At the r2SCAN level, Sc5Si3 (#193) shows a volume of the conventional unit cell (Z = 2) of 314.4 Å³. At the r2SCAN level, Zr6CN5 (#155) shows a unit cell volume (hexagonal axes) of 451.0 Å³ and a number of formula units Z of 3. At the rVV10 level, P8Se3S (Cm) shows a cell volume (24 atoms) of 529.1 Å³ and a volume per atom of 22.05 Å³. At the r2SCAN+rVV10 level, BiKRb2Br6 (#87) shows a volume of the conventional unit cell of 766.4 Å³ and a number of formula units Z of 2. According to r2SCAN+U, NiMnO5As (#15) has a unit-cell volume of 378.6 Å³ and a number of formula units Z of 4. At the r2SCAN+rVV10 level, PdSn4P2 (P2/m) shows a unit cell volume of 174.7 Å³, a number of atoms in the cell of 7 and a volume per atom of 24.95 Å³. According to r2SCAN, Ca2Pt6B (Fm-3m) has a unit-cell volume of 573.5 Å³ and a number of atoms in the cell of 36. At the r2SCAN level, Ga2Cu2ZrLa (#187) shows a unit-cell volume of 116.1 Å³ and a number of formula units Z of 1.